| crystal | space group | system | method | result | measured |
|---|---|---|---|---|---|
| HgSnBi2 | Fm-3m | at 4.5 GPa | r²SCAN | lattice parameter a 7.537 Å; mass per unit volume 11.44 g cm⁻³; ⟨dNN⟩ 3.263 Å; shortest center-to-vertex distance in the Sn coordination polyhedron 3.263 Å; longest Sn–X distance (X = first-shell neighbor) 3.263 Å; dilatation ΔV/V -7.103 % | - |
| ZnVO3 | Cmcm | - | PBEsol | lattice parameter a 5.245 Å; b 10.16 Å; unit cell dimension c 5.188 Å | - |
| rock-salt NaF | Fm-3m | - | optB88-vdW | lattice parameter a 4.633 Å | a = 4.634 Å (powder, X-ray diffraction) |
| Rb3K3TeS2Se3 | R3 | +1.5% uniaxial strain along [1-100] | HSE06 | lattice parameter a 9.283 Å; unit cell dimension c 18.52 Å; mass per unit volume 2.925 g cm⁻³; ⟨dNN⟩ 2.875 Å; shortest center-to-vertex distance in the Rb coordination polyhedron 3.513 Å; longest Rb–X distance (X = first-shell neighbor) 4.504 Å | - |